formula	space group	system	expt.	theory	remark	result
L12 PdPt3	-	-	-	r2SCAN	metallic, and in good metals electrons carry most of the heat	bulk over shear modulus 3.98; longitudinal sound speed 4.12 km/s; transverse sound speed 1.79 km/s; mean sound speed 2.02 km/s; Debye temperature 243 K; minimum lattice thermal conductivity 0.70 W/(m K)
orthorhombic ordered Cu2Sn0.5Ge0.5	Cmcm	-	-	r2SCAN	-	electrons per atom (filled shells, Cu 3d) 9.7; band centre from the Fermi level (filled shells, Cu 3d) -3.47 eV; electrons per atom (filled shells, Sn 5s) 1.6; band centre from the Fermi level (filled shells, Sn 5s) -7.49 eV; electrons per atom (filled shells, Sn 5p) 2.9; band centre from the Fermi level (filled shells, Sn 5p) -3.69 eV
YMn2O5	Pbam	-	-	r2SCAN+U and HSE06	-	highest polar longitudinal frequency 738 cm-1
tetragonal BaCu2O4	I4_1/a	conduction electrons	-	HSE06 + spin-orbit coupling	The electrons are so heavy that they may hop rather than move in bands, which the calculation assumes	Seebeck coefficient at 600 K (doping 1e+18 per cm³) -861 μV/K; Seebeck coefficient at 600 K (doping 1e+19 per cm³) -663 μV/K; Seebeck coefficient at 600 K (doping 1e+20 per cm³) -464 μV/K; Seebeck coefficient at 600 K (doping 1e+21 per cm³) -264 μV/K
monoclinic PtAuIn3	P2/m	-	-	WC	doubtful: it includes the strain energy of another functional's geometry	formation energy -0.32 eV per atom
monoclinic sodium aurate (NaAuO2)	C2/m	-	-	optPBE-vdW	-	volume 13.9 Å³ per atom
tetragonal Pb4SnTe5	I4/mmm	(100) facet, 6.8 Å thick film	-	PBEsol	doubtful	work function 4.21 eV
CH4	I-43m	at 1.5 GPa	-	HSE06+D3	without LO-TO splitting	highest zone-center phonon frequency 3188 cm⁻¹
monoclinic C14H9BrOS	P2_1	-	-	r2SCAN+rVV10	-	elastic constant (C46) -0.5 GPa
rhombohedral Tl4YNp3S8	R-3m	-	-	r2SCAN+rVV10	-	hole mass (in the ab plane) 0.85 m_e
Gd4Ru6O19	I23	-	-	r2SCAN	-	volume 11.7 Å³ per atom
hexagonal Y3RhSn3Ge2	P-62m	-	-	r2SCAN	-	resistivity times mean free path along worst axis 23.2 ×10⁻¹⁶ Ω m²
monoclinic CoMn2S4	C2/m	evaluated at temperature T = 300 K	-	r2SCAN	-	median free path (heat carriers) 5.1 nm; median speed (heat carriers) 2.6 km/s; median lifetime (heat carriers) 1.9 ps
K4Na2Si6O15	C2/c	-	-	r2SCAN shifted to the HSE06 gap	-	refractive index at 589 nm (nearly perpendicular to the bc plane) 1.51; refractive index at 589 nm (along b) 1.52; refractive index at 589 nm (at 7° from c) 1.53
monoclinic Ca2Au2Al	C2/c	-	-	r2SCAN	-	states at the Fermi level per eV per atom of its element (Ca 3d) 0.45; states at the Fermi level per eV per atom of its element (Au 5d) 0.095; states at the Fermi level per eV per atom of its element (Al 3p) 0.85
BaCu5Ga7	Imm2	-	-	r2SCAN	-	formation energy -0.15 eV per atom
ferroelectric lithium niobate	-	uniaxially strained by -1.2% along [0001]	unstrained LiNbO3 (R3c): band gap = 4.0 eV (approximate value)	QSGW	-	calculated band gap 6.23 eV
LuCo2Al3	P6/mmm	-	-	r2SCAN	-	formation energy -0.42 eV per atom
orthorhombic HgCd2SeS2	Cmc2_1	missing Cd atom, Δμ at the growth limit of lowest defect ΔHf	-	r2SCAN+rVV10 with HSE06 band edges	-	formation energy with Fermi level at valence band top (charge +4) 1.07 eV; formation energy with Fermi level at valence band top (charge +2) 0.84 eV; formation energy with Fermi level at valence band top (charge +1) 1.70 eV; formation energy with Fermi level at valence band top (charge 0) 1.86 eV; formation energy with Fermi level at valence band top (charge -2) 3.27 eV
glassy Hf18.6Lu14.5Si4.1O54.7N8.2	-	-	-	r2SCAN+rVV10	a learned potential made the glass	mean Born charge (Hf) 4.79 e; mean Born charge (Lu) 3.72 e; mean Born charge (N) -2.86 e; mean Born charge (O) -2.43 e; mean Born charge (Si) 3.41 e
tetragonal Ga2GeTe	I-42d	interstitial Ge	-	r2SCAN+rVV10 with HSE06 band edges	further charges may be stable	emission width at 300 K (hole capture at charge -2) 0.25 eV
trigonal Zr3S4Te2	P-3m1	under 1.5 GPa	-	TPSS	-	density of states within about 0.2 eV of the Fermi level 0.253 states/eV per atom
CuPd2S4	Cmmm	-	-	r2SCAN	-	mean Bader basin volume (Cu) 13.6 Å³; mean Bader basin volume (Pd) 14.2 Å³; mean Bader basin volume (S) 20.3 Å³
tetragonal CoIr3	I4/mmm	-	-	r2SCAN	-	interband ε2 (3 eV) 21; interband ε2 (5 eV) 8.0